DFT results

We ran DFT (r2SCAN) on PdScB (Pmmm, #47) and found that its net magnetic moment μ is 0.00 μ_B/atom.